First-principles data

orthorhombic ZnSnN2 (Pna21)
functional: HSE06
lattice thermal conductivity in its best direction at 300 K by the Boltzmann equation in HSE06: 47.87 W/(m K)